[r2SCAN] CuGa2Pd8 (Immm): energy above the convex hull = 43 meV per atom, atomisation energy per atom = 4.21 eV atom⁻¹, total density of states (TDOS) at EF = 0.54 per eV per atom, bare Sommerfeld coefficient = 14.0 mJ/(mol K²), mass per unit volume = 10.77 g cm⁻³
[r2SCAN] B3IrNb (Cmcm): energy above the convex hull = 47 meV per atom, atomisation energy per atom = 6.95 eV atom⁻¹, total density of states (TDOS) at EF = 0.25 per eV per atom, bare Sommerfeld coefficient = 2.90 mJ/(mol K²), mass per unit volume = 11 g cm⁻³, SOC-corrected formation energy = -0.517 eV atom⁻¹
[r2SCAN] MnNi4Zn (P-1): energy above the convex hull = 94 meV per atom, atomisation energy per atom = 4.01 eV atom⁻¹, total density of states (TDOS) at EF = 0.68 per eV per atom, bare Sommerfeld coefficient = 9.66 mJ/(mol K²), mass per unit volume = 8.63 g cm⁻³
[r2SCAN+rVV10] BiLa4STe2 (P2/m): energy above the convex hull = 48 meV per atom, atomisation energy per atom = 5.27 eV atom⁻¹, total density of states (TDOS) at EF = 0.50 per eV per atom, bare Sommerfeld coefficient = 9.36 mJ/(mol K²), mass per unit volume = 6.76 g cm⁻³, SOC-corrected formation energy = -1.822 eV atom⁻¹
[r2SCAN+rVV10] LiY2Te3 (Immm): energy above the convex hull = 7 meV per atom, atomisation energy per atom = 4.52 eV atom⁻¹, total density of states (TDOS) at EF = 0.34 per eV per atom, bare Sommerfeld coefficient = 4.80 mJ/(mol K²), mass per unit volume = 5.55 g cm⁻³, SOC-corrected formation energy = -1.540 eV atom⁻¹
[r2SCAN] Ba8IrPd3 (C222): energy above the convex hull = 15 meV per atom, atomisation energy per atom = 3.37 eV atom⁻¹, total density of states (TDOS) at EF = 0.57 per eV per atom, bare Sommerfeld coefficient = 16.2 mJ/(mol K²), mass per unit volume = 4.92 g cm⁻³, SOC-corrected formation energy = -0.376 eV atom⁻¹
[r2SCAN] Al6IrSr (P4/mmm): energy above the convex hull = 42 meV per atom, atomisation energy per atom = 4.28 eV atom⁻¹, total density of states (TDOS) at EF = 0.32 per eV per atom, bare Sommerfeld coefficient = 6.08 mJ/(mol K²), mass per unit volume = 4.62 g cm⁻³, SOC-corrected formation energy = -0.470 eV atom⁻¹
[r2SCAN] B2NbNi2 (I4/mmm): energy above the convex hull = 13 meV per atom, atomisation energy per atom = 6.18 eV atom⁻¹, total density of states (TDOS) at EF = 0.42 per eV per atom, bare Sommerfeld coefficient = 4.95 mJ/(mol K²), mass per unit volume = 7.98 g cm⁻³